Calculations on rhombohedral Sr3Rh2O9 (space group R-3c, no. 167) with HSE yield a calculated band-gap energy of 2.1 eV. Calculations on orthorhombic Ba3AgAu (space group Pnma, no. 62) with r²SCAN yield a NN Ba–Au separation of 3.29 Å and a NN Ba–Ag separation of 3.51 Å. With r2SCAN+U, we obtain for O'3-NaMnO2 a per-atom electron population of the occupied Mn(3d) states of 4.9, a normalized first moment of the occupied Mn 3d projected density of states about the VBM of -3.37 eV, a per-atom electron population of the occupied O(2p) states of 5.2 and a normalized first moment of the occupied O 2p projected density of states about the VBM of -2.97 eV. With r2SCAN+U, we obtain for triclinic Ba2Mn(AsO4)2 (space group P-1, no. 2) a hole mass 8° off [1−10] of 14 m₀. Calculations on MgPTe3 (space group C2/m) with r2SCAN+rVV10 yield a depth of the monolayer conduction band minimum below the vacuum level of 4.28 eV, a single-layer thickness (outermost atoms, center to center) of 3.68 Å, a lattice strain on going from bulk to free-standing monolayer of 0.0 %, a repeat distance per layer in the bulk of 7.28 Å and a shortest interlayer contact distance d_min of 4.25 Å. Calculations on tetragonal Sc3HfCu2 (space group P4mm, no. 99) with r²SCAN yield a calculated electronic band gap Eg with SOC included of 0.00 eV. Calculations on monoclinic TeSeO (space group P2_1/m, no. 11) with r2SCAN+rVV10 yield an electron DOS mass mde of 0.66 m₀, an effective density of states for electrons at T = 300 K of 1.3e+19 per cm³, an energy offset of the second conduction band from the first of 0.35 eV, an effective hole mass of 0.81 m₀, a mh* (DOS) of 1.2 m₀ and a Nv at 300 K of 3.4e+19 per cm³. Calculations on orthorhombic Cd3SeS2 (space group Cmc2_1, no. 36) with Stillinger-Weber (force field) yield a CdS–CdSe mixing energy (P63mc endmembers as reference) of 2.504 meV atom⁻¹. Calculations on SiC2N4 (110) (Pn-3m)/Cu3VS4 (110) (P-43m) with r2SCAN+rVV10 with HSE06 band edges yield a barrier height for holes going from SiC2N4 to Cu3VS4 of -1.81 eV and a barrier height for electrons going from Cu3VS4 to SiC2N4 of 1.75 eV. When NaCrSe2 (R-3m) at ambient pressure is measured, the ordered moment is 2.36 μB (for Cr, powder neutron diffraction). Calculations on trigonal NaCrSe2 (space group P-3m1, no. 164) (1.5 GPa) with GGA-PBEsol yield a highest spin magnetic moment among all atomic sites of 2.939 μ_B, a magnetocrystalline anisotropy per atom (positive favours an easy axis over an easy plane) of 0.006 meV atom⁻¹, a magneto-crystalline anisotropy energy (MAE) per volume (positive values favour an easy axis) of 0.051 MJ/m³ and a M_orb for the most magnetic atomic species of 0.005 μ_B. With r2SCAN+U+rVV10, we obtain for monoclinic Fe4(C2O4)(PO4)2·2H2O (space group P2_1/c, no. 14) a ΔE_hull of 30 meV atom⁻¹ and a mass density of 3.35 g cm⁻³. Calculations on L10 NiFe (+2.4% [001]/[100] shear strain) with GGA-PBEsol (remark: without LO-TO splitting) yield a highest-frequency Γ mode without LO–TO splitting of 301 cm-1. Calculations on tin-119 Mössbauer spectra of trigonal LaGaSn (space group P3m1, no. 156) with r²SCAN yield a chemical isomer shift of tin relative to SnO2 or CaSnO3 of 1.84 mm/s, a nuclear quadrupole splitting of Sn of 0.53 mm/s, a zz component of the Sn electric-field-gradient tensor in its principal axis system of -6.38 ×10²¹ V/m² and an EFG asymmetry parameter η at the Sn site of 0.00. With HSE, we obtain for trigonal InAl3AsSb3 (space group P3m1, no. 156) a lowest Γ-point phonon frequency excluding acoustic modes (imaginary reported as negative) of 35.34 cm-1. In experiments on Bi4Ti3O12 (phase not stated), the density is 7.85 g/cm³ (298 K, orthorhombic crystals). Calculations on Bi4Ti3O12 (space group Cc) with r²SCAN yield a ΔE_hull of 0.0 meV atom⁻¹, a cohesive energy Ec of 5.30 eV/atom, a mass density of 7.96 g cm⁻³ and a formation energy E_f calculated with spin–orbit coupling (SOC) of -2.185 eV/atom. With HSE, we obtain for rhombohedral CdGaPS (space group R3m, no. 160) a calculated band-gap energy of 2.2 eV. Calculations on tetragonal Ba2Cu2Cm2Ti2O11 (space group P4/mmm, no. 123) with r²SCAN yield a volume per atom of 13 Å³ per atom. With r²SCAN, we obtain for BeZnSi2P4 (space group I-4) (at 300 K) a lattice thermal conductivity κL in the a direction of 40 W m-1 K-1, a lattice thermal conductivity along the b axis of 40 W m-1 K-1 and a κL along c of 38 W m-1 K-1. Calculations on CsLuS2 (space group R-3m) with r2SCAN and r2SCAN+rVV10 yield an optical dielectric constant of 4.77, a phonon contribution to the static permittivity of 6.64, a refractive index of 2.18, a linear birefringence of 0.130, a sub-bandgap reflectance of 0.138 and an αel of 14.5 Å³ per formula unit. Calculations on monoclinic CaZnAs (space group C2/m, no. 12) with HSE yield a calculated band-gap energy of 0.3 eV. Calculations on Ba4NiRhZn2 (space group P-6m2) with r2SCAN+rVV10 yield an elastic modulus c11 of 44.4 GPa, an elastic modulus c12 of 26.9 GPa, an elastic modulus c13 of 8.3 GPa, an elastic modulus c33 of 26.6 GPa and an elastic modulus c44 of 1.9 GPa. With r2SCAN+rVV10, we obtain for rhombohedral NiAu3Bi8 (space group R-3, no. 148) a per-atom electron population of the occupied Ni(3d) states of 8.9, a centroid of the occupied Ni 3d PDOS (EF = 0) of -2.01 eV, a per-atom electron population of the occupied Au(5d) states of 9.6, a centroid of the occupied Au 5d PDOS (EF = 0) of -5.07 eV, a per-atom electron population of the occupied Bi(6s) states of 1.9 and a centroid of the occupied Bi 6s PDOS (EF = 0) of -10.98 eV. With r2SCAN + spin-orbit coupling, we obtain for cubic K2Sn2O3 a S (undoped, 900 K) of 403 μV K⁻¹. Calculations on rhombohedral AuSiP (space group R3m, no. 160) with HSE06 + spin-orbit coupling yield a ratio of electrical conductivity to relaxation time at 900 K without doping of 0.010 ×10¹⁸ per Ω m s. Calculations on argyrodite Li6O(PO4)Br with r²SCAN yield an electron DOS mass mde of 0.55 m₀, an effective density of states for electrons at T = 300 K of 1e+19 per cm³, an energy offset of the second conduction band from the first of 2.21 eV, an effective hole mass of 43 m₀, a mh* (DOS) of 37 m₀ and a Nv at 300 K of 5.8e+21 per cm³. Calculations on tetragonal K2GaH5 (space group P4/mmm, no. 123) (lattice parameters set to K2AlH5 values) with HSE (remark: without LO-TO splitting) yield a highest-frequency Γ mode without LO–TO splitting of 1468 cm-1. Calculations on triclinic SrWN3 (space group P1, no. 1) with r²SCAN yield a bulk modulus of 114 GPa. Calculations on orthorhombic YFe4Si2 (space group Pnnm, no. 58) with r²SCAN yield a shear modulus of 76 GPa and a Young's modulus of elasticity of 192 GPa. Calculations on CoNi12Al3 (space group P4/mmm) with r²SCAN yield a net spin moment of 0.4 μB/atom. Calculations on rhombohedral In3GaPAs3 (space group R3m, no. 160) with HSE yield a calculated band-gap energy of 0.4 eV. Calculations on tetragonal CrHfN2 (space group I4_1/amd, no. 141) with r2SCAN + spin-orbit coupling yield an orbital moment per Cr atom (M ∥ a) of -0.022 μ_B. Calculations on monoclinic BaCeGeO5 (space group C2/c, no. 15) with r2SCAN shifted to the HSE06 gap yield a direct-transition absorption onset at α = 1 × 10⁴ cm⁻¹ of 4.49 eV, a calculated excess of the optical onset over the energy gap of 0.29 eV, a direct-transition absorption onset at α = 10 × 10⁴ cm⁻¹ of 4.73 eV, a direct optical absorption coefficient α at λ = 589 nm of 0.00 per μm and a theoretical maximum power conversion efficiency of a 0.5 μm thick solar cell from direct absorption of 0.0 %.